FeCo2Ga (P4/mmm) was studied in PBEsol+DMFT, where its largest paramagnetic-state d-shell local moment at long times equals 2.466 μ_B and its maximum instantaneous local moment of a d shell equals 2.696 μ_B. TiCu₉ (C2/m, no. 12) was studied in r²SCAN, where its avg. Bader vol. (Ti) equals 9.6 Å^3 and its avg. Bader vol. (Cu) equals 12.2 Å^3.